Computed values

DFT-PBEsol gives hexagonal intermetallic ZrPd2Sn [P6_3/mmc] a volume of the unit cell (Z = 2) of 145.3 Å³.
DFT-PBE gives monoclinic SnGeSi10 [Cm] a volume of the unit cell of 524.9 Å³ and a number of atoms in the cell of 24.
r²SCAN+rVV10 predicts that monoclinic C15H15Cl5Cu5N3S3 [Cm] has a volume of the unit cell of 1103 Å³ and a number of atoms in the cell of 92.
DFT-PBEsol predicts that tetragonal lithium lanthanum gold germanide LiLaAu4Ge4 [P4mm] has a volume of the unit cell (Z = 1) of 202.1 Å³.